First-principles data

CoPd$_5$Te$_4$ (space group I222, #23) was studied in r2SCAN, where its unit cell volume (20 atoms) equals 385.2 Å³ and its volume per atom equals 19.26 Å³.